Simulation summary

## Al2RuCu (space group Fm-3m)
hybrid DFT (HSE06) results
unit cell volume: 209.7 Å³
number of atoms in the cell: 16

## Pb5SnSe6 (space group P2/m)
DFT (PBEsol) results
cell volume: 335.3 Å³
number of atoms in the cell: 12

## InAl2GaP3Sb (space group Ima2)
DFT (r2SCAN) results
conventional cell volume: 758.7 Å³
number of formula units Z: 4

## InAl4As2Sb3 (space group Cm)
PET-OMAD-S+D3(BJ) (machine-learned potential) results
volume of the unit cell (20 atoms): 529.0 Å³

## YLuCo2 (space group Pm)
SevenNet-l3i5 (machine-learned potential) results
unit cell volume (4 atoms): 76.88 Å³

## LiTl2CuSiTe4 (space group Ima2)
r2SCAN+rVV10 results
unit-cell volume: 1050 Å³
number of formula units Z: 4
volume per atom: 29.17 Å³

## SnO2 (space group C2221)
DFT (PBE) results
unit cell volume: 563.7 Å³
number of atoms in the cell: 24

## SnGe5 (space group Cm)
PET-MAD-S 1.6 (machine-learned potential) results
unit cell volume (Z = 4): 600.2 Å³
volume per atom: 25.01 Å³

## CsSmGeSe4 (space group P212121)
r2SCAN+rVV10 results
unit-cell volume: 867.2 Å³
number of atoms in the cell: 28
volume per atom: 30.97 Å³

## Be3Mn4Si3O12S (space group P-43n)
SCAN results
cell volume V (46 atoms): 558.9 Å³
volume per atom: 12.15 Å³

## Cs2LiLaF6 (space group Fm-3m)
r2SCAN0 results
cell volume: 716.0 Å³
number of formula units Z: 4

## Ga4AlInN6 (space group R3)
DFT (r2SCAN) results
cell volume (hexagonal axes): 427.5 Å³
number of formula units Z: 3
volume per atom: 11.87 Å³

## Hf7Zr3 (space group Immm)
DFT (PBEsol) results
cell volume: 434.4 Å³
number of formula units Z: 2
volume per atom: 21.72 Å³

## Cd2GeTe4 (space group I-4)
PET-MAD-S 1.6 (machine-learned potential) results
volume of the unit cell (14 atoms): 469.3 Å³

## IrPtNi3Al5 (space group P4mm)
SevenNet-l3i5 (machine-learned potential) results
volume of the conventional unit cell (Z = 1): 129.8 Å³
volume per atom: 12.98 Å³

## Sr2PbNbO6 (space group P4/mmm)
WC results
unit cell volume: 148.6 Å³
number of formula units Z: 1

## Al2AsSb (space group P4/mmm)
DFT (PBEsol) results
cell volume V: 83.27 Å³
number of formula units Z: 1
volume per atom: 20.82 Å³

## BaTmCuS3 (space group Cmcm)
DFT (r2SCAN) results
volume of the conventional unit cell (Z = 4): 542.2 Å³

## Mg2Zn2STe3 (space group Cm)
PET-OMAD-S (machine-learned potential) results
cell volume V: 445.3 Å³
number of formula units Z: 2

## In2GeO (space group R-3m)
AM05 results
unit-cell volume (hexagonal axes, 24 atoms): 453.1 Å³

## Mo2O5 (space group I-4)
DFT (r2SCAN) results
unit-cell volume: 913.5 Å³
number of atoms in the cell: 70

## AlMo3N5 (space group Pmc21)
DFT (r2SCAN) results
volume of the conventional unit cell: 364.7 Å³
number of atoms in the cell: 36
volume per atom: 10.13 Å³

## Ca2ZnO3 (space group C2/m)
BEEF-vdW results
unit cell volume (24 atoms): 311.0 Å³

## Cs4ZnP2 (space group R-3m)
DFT (LDA) results
cell volume V (hexagonal axes): 812.8 Å³
number of formula units Z: 3
volume per atom: 38.70 Å³

## hawleyite (CdS)
Stillinger-Weber (force field) results
volume of the unit cell: 198.7 Å³
number of formula units Z: 4

## Mg2ZrAu (space group Pnma)
DFT (r2SCAN) results
cell volume V: 333.1 Å³
number of atoms in the cell: 16

## ordered Nb3Mo0.5W1.5 (space group Amm2)
HISS results
volume of the unit cell (20 atoms): 336.3 Å³

## SnGe (space group P-6m2)
DFT (LDA) results
cell volume: 219.1 Å³
number of formula units Z: 4

## HfTi2TaVC5 (space group Cm)
DFT (r2SCAN) results
cell volume V: 212.0 Å³
number of formula units Z: 2

## Hg3ZnS3Se (space group Pm)
DFT (r2SCAN) results
unit-cell volume: 201.6 Å³
number of formula units Z: 1
volume per atom: 25.20 Å³

## S3O8 (space group P1)
r2SCAN+rVV10 results
unit cell volume: 161.6 Å³
number of atoms in the cell: 11

## LiCuGa2Se2S2 (space group C2)
DFT (PBEsol) results
unit-cell volume: 326.0 Å³
number of atoms in the cell: 16